Simulation summary

[AM05] Hf2FeAl (P4/mmm, #123), spiral order, spins rotating in 120° steps: density of states within about 0.4 eV of the Fermi level = 0.846 states/eV per atom, largest spin moment on one atom = 0.780 μB, energy relative to the parallel start = 83.46 meV per Fe atom
[DFT-HSE06] Rb3Nb(O2)4 (I-42m, #121): formation energy = -1.4 eV per atom
[DFT-r2SCAN] ilmenite-type MnGeO3: calculated Kane energy of the transition across the least direct gap = 0.22 eV
[r2SCAN+U+rVV10] CdI2-type VI2: mean spins with what they induce (V) = 3 μB
[r2SCAN with spin–orbit coupling] Ag3BiS3 (R3c, #161) (remark: The undoped crystal's own electrons and holes change the coefficient by 10 μV/K or more up to 10¹⁸ per cm³ at 900 K, and the second set's often at heavier doping and lower temperature too. Those values hang on the gap, and on giving electrons and holes the same relaxation time. r2SCAN usually makes a gap too narrow. HSE06 gives these bands a gap of 1.28 eV): undoped conductivity over relaxation time (a, 600 K) = 0.0029 ×10¹⁸ per Ω m s, undoped conductivity over relaxation time (a, 900 K) = 0.062 ×10¹⁸ per Ω m s, undoped conductivity over relaxation time (c, 600 K) = 0.0022 ×10¹⁸ per Ω m s, undoped conductivity over relaxation time (c, 900 K) = 0.051 ×10¹⁸ per Ω m s
[DFT-r2SCAN] CuPd2S4 (Fd-3m, #227): interband ε2 (3 eV) = 11, interband ε2 (5 eV) = 4.9
[r2SCAN+U] Ti3VSb2(PO4)6 (R3, #146): mean Bader charge (Ti) = 2.26 e, mean Bader charge (V) = 1.69 e, mean Bader charge (Sb) = 2.09 e, mean Bader charge (P) = 3.89 e, mean Bader charge (O) = -1.50 e
[DFT-r2SCAN] Y2RhB10 (Pbam, #55), (010) facet, top layer 2 B, then Y: work function = 3.9 eV